## Ca₂YSe₃ [P3̄m1, trigonal]
PBEsol results
formation enthalpy: -1.98 eV atom⁻¹

## Rb2NpPu2Se6 [C2/m]
HSE06 results
calculated band gap: 1.76 eV

## zincblende MgS
r2SCAN+rVV10 results
formation enthalpy: -1.64 eV atom⁻¹
measured: MgS (rock salt, Fm-3m): formation enthalpy -346 kJ/mol, or -1.79 eV/atom

## MgCd₂SeTe₂ [Immm, orthorhombic]
LDA results
remark: doubtful: it includes the strain energy of another functional's geometry
formation enthalpy: -0.50 eV atom⁻¹

## NiCo₅O₁₂ [P1̄, triclinic]
r2SCAN+U+rVV10 results
energy above the ground-state hull: 193 meV per atom
density ρ: 5.12 g/cc

## YRh₄Sn₃ [R3̄m, rhombohedral]
r2SCAN results
remark: metallic, and in good metals electrons carry most of the heat
K/G: 3.19
speed of longitudinal sound waves: 4.24 km/s
transverse sound velocity: 1.99 km/s
average speed of sound: 2.24 km/s
Debye characteristic temperature: 255 K
amorphous limit of the lattice thermal conductivity: 0.67 W/mK

## Ta2NbP [Cmcm]
r2SCAN results
Ta 5d contribution to N(E_F) in states per eV per Ta atom: 0.43
Nb 4d contribution to N(E_F) in states per eV per Nb atom: 0.60
P 3p contribution to N(E_F) in states per eV per P atom: 0.055

## AcCo₂PaO₆ [R3̄, rhombohedral]
r2SCAN+U shifted to the HSE06 gap results
static index of refraction (electronic only): 1.96
ε_∞: 3.82
index of refraction n for 589 nm light: 2.00
zero-frequency electronic birefringence Δn(0): 0.051
birefringence Δn at 589 nm: 0.059
Abbe number: 33

## glassy O₀.₅₅₅₆Na₀.₂₂₂₂Si₀.₂₂₂₂, chromium incorporated on the silicon site (Cr_Si), arithmetic mean over sites
HSE06 results
remark: this method missed its lab check; a learned potential made the glass; HSE06 spreads holes too much in silica
vertical CTL (+1 → 0) vs. VBM: 2.76 eV
vertical transition level (+1 → 0), depth below the conduction band minimum: 2.45 eV
vertical CTL (-1 → 0) vs. VBM: 1.40 eV
vertical transition level (-1 → 0), depth below the conduction band minimum: 3.81 eV
vertical CTL (-2 → -1) vs. VBM: 3.12 eV
vertical transition level (-2 → -1), depth below the conduction band minimum: 2.11 eV

## SrCaGa [C2/m]
r2SCAN results
⟨V_Bader⟩(Sr): 26.9 Å3
⟨V_Bader⟩(Ca): 21.8 Å3
⟨V_Bader⟩(Ga): 51.8 Å3

## MgInCrS4 [Imma]
r2SCAN results
remark: without LO-TO splitting
ω_max(Γ): 377 cm^-1

## CaIrCu [Imma]
r2SCAN results
⟨V_Bader⟩(Ca): 12.6 Å3
⟨V_Bader⟩(Ir): 23.4 Å3
⟨V_Bader⟩(Cu): 15.2 Å3